Computed values

Formula & Symmetry & Theory & Result \\
\hline
LaNi₂Ir & R3m & r2SCAN meta-GGA & unit cell volume (hexagonal axes) 226.4 Å³; number of atoms in the cell 12 \\
SmZrO₂N & Pmn2₁ & r2SCAN meta-GGA & unit cell volume 269.8 Å³; number of formula units Z 4 \\
Hf₂Ni₃CuAl₂ & P3m1 & DFT (PBEsol) & unit cell volume 113.6 Å³; number of formula units Z 1 \\
L10 PdPt & - & DFT (PBEsol) & unit cell volume 29.47 Å³; number of formula units Z 1 \\